intermetallic Hf₃NbGa₂ in Cmmm, no. 65; DFT-r2SCAN; average volume per atom 18.7 Å3/atom
gallium aluminum antimonide GaAlSb₂ in Cm, no. 8; DFT-PBEsol; average volume per atom 29.0 Å3/atom